## orthorhombic YNiSO₇H₃ [Pnma, orthorhombic]
r²SCAN+U results
MFA critical temperature T_c: 28 K
Curie–Weiss temperature: -27 K

## RhPd3Pt2 [P4/mmm]
r2SCAN results
MFA critical temperature T_c: 709 K
Curie–Weiss temperature: 640 K

## Y2CoIrGa [Imm2]
r2SCAN results
MFA critical temperature T_c: 204 K
Curie–Weiss temperature: 204 K
width of the magnon spectrum: 189 meV

## orthorhombic VCs₂Te₃ [Cmcm, orthorhombic]
r²SCAN+rVV10 results
MFA critical temperature T_c: 250 K
Curie–Weiss temperature: 250 K
width of the magnon spectrum: 288 meV